Calculated properties

r²SCAN+U+rVV10 run on cadmium manganese chloride (Cd3MnCl8) (space group R-3m) finished: θCW = -4.4 K
DFT (r2SCAN) run on Sc-Co-Ni-Zn compound ScCoNiZn (space group F-43m) finished: θCW = -250 K, magnon band width = 258 meV, lowest magnon velocity = 57 km/s
r²SCAN+U run on Co2(AsO4)Cl (space group P2_1/m) finished: θCW = -55 K
r²SCAN+U run on strontium nickel titanium oxide (SrNi3Ti4O12) (space group Im-3) finished: θCW = 6.2 K
r²SCAN+U run on Na4CuO3 (space group Cc) finished: θCW = 2.6 K